First-principles data

V3Ge (P63/mmc) / PET-OMat-S (machine-learned potential) / unit-cell volume: 109.9 Å³ / number of atoms in the cell: 8
orthorhombic NbW5 (Cmmm) / r²SCAN / cell volume (12 atoms): 194.3 Å³ / volume per atom: 16.19 Å³
WMo (Ama2) / SevenNet-l3i5 (machine-learned potential) / volume of the unit cell: 258.0 Å³ / number of formula units Z: 8
rhombohedral Pb3SnO6 (R3) / r²SCAN / volume of the unit cell (hexagonal axes): 434.7 Å³ / number of atoms in the cell: 30
orthorhombic PtGeTe (Pmn2_1) / r²SCAN / unit cell volume (6 atoms): 129.7 Å³
TlAtF6 (R-3) / r²SCAN / volume of the unit cell (hexagonal axes): 412.8 Å³ / number of atoms in the cell: 24 / volume per atom: 17.20 Å³
monoclinic Mg2ZnO3 (P2_1/m) / vdW-DF / unit cell volume: 121.9 Å³ / number of formula units Z: 2
monoclinic ordered CGe0.5Si2.5 (Cm) / LDA / unit cell volume: 235.2 Å³ / number of atoms in the cell: 16
BaCa3Ni4(SO4)8 (C2) / r2SCAN+U / volume of the conventional unit cell: 1200 Å³ / number of atoms in the cell: 96
monoclinic SrSnSe2 (P2_1/m) / r2SCAN+rVV10 / unit cell volume (8 atoms): 233.6 Å³
Pt3In2Te2 (R-3m) / SevenNet-0 (machine-learned potential) / volume of the conventional unit cell (hexagonal axes, 21 atoms): 477.6 Å³ / volume per atom: 22.74 Å³
tetragonal cesium tetrachloropalladate(II) (P4/mmm) / PET-MAD-S 1.6+D3(BJ) (machine-learned potential) / volume of the conventional unit cell: 252.7 Å³ / number of atoms in the cell: 7 / volume per atom: 36.10 Å³
tetragonal gallium phosphate (I-4) / r2SCAN0 / unit cell volume (Z = 2): 179.6 Å³
LaRh2Si2P (I4/mmm) / HSE06 / unit cell volume (Z = 2): 227.9 Å³
CsTlHBr (P4mm) / PET-MAD-S 1.6 (machine-learned potential) / cell volume (4 atoms): 148.8 Å³
orthorhombic Ba3ClF5 (Amm2) / PBE / unit-cell volume: 360.0 Å³ / number of formula units Z: 2 / volume per atom: 20.00 Å³
rhombohedral Mg4Rh2PtAu (R-3m) / SevenNet-0 (machine-learned potential) / unit cell volume (hexagonal axes, 24 atoms): 382.7 Å³
monoclinic BaCaFe4O7 (Cc) / r2SCAN+U / unit cell volume: 727.5 Å³ / number of atoms in the cell: 52
rhombohedral Sr2BiTaO6 (R3) / r²SCAN / cell volume (hexagonal axes): 452.1 Å³ / number of formula units Z: 3
tetragonal BaAgAl6 (P4/mmm) / r2SCAN-L / cell volume V: 171.5 Å³ / number of formula units Z: 1
monoclinic ZrTiWSi6 (P2) / PET-OMAD-S (machine-learned potential) / volume of the conventional unit cell: 129.2 Å³ / number of atoms in the cell: 9
Ba3RuNb4O15 (P4/mbm) / r²SCAN / unit cell volume: 630.2 Å³ / number of atoms in the cell: 46
tetragonal HfMoSn4 (P4/nbm) / r²SCAN / volume of the unit cell (Z = 2): 270.4 Å³
orthorhombic Sm5In2Te2 (Cmce) / r2SCAN+rVV10 / conventional cell volume (Z = 4): 1069 Å³
tetragonal LaRu2Al2B (P4/mmm) / r²SCAN / unit cell volume (Z = 1): 100.7 Å³
beta-Y5Mg24 / r²SCAN / unit cell volume: 1426 Å³ / number of formula units Z: 2
monoclinic ZnN2H4Te (P2_1) / r²SCAN / volume of the conventional unit cell (Z = 2): 212.7 Å³
tetragonal Hf2SiGeO8 (I-4m2) / HSE06 / unit cell volume: 265.7 Å³ / number of formula units Z: 2
tetragonal BaScAu2 (P4/mmm) / HSE12s+SOC / unit cell volume (4 atoms): 98.40 Å³
triclinic C7H9CoNO7 (P-1) / r2SCAN+U+rVV10 / volume of the conventional unit cell: 434.5 Å³ / number of formula units Z: 2
orthorhombic W2IrNi (Pmmm) / PET-OMat-S (machine-learned potential) / unit-cell volume: 57.48 Å³ / number of atoms in the cell: 4 / volume per atom: 14.37 Å³
Ga5NP3As (Cm) / GFN1-xTB (tight binding) / conventional cell volume (Z = 2): 413.4 Å³